HfNiSiGe (space group Pm)
functional: r²SCAN
unit cell volume (8 atoms): 119.6 Å³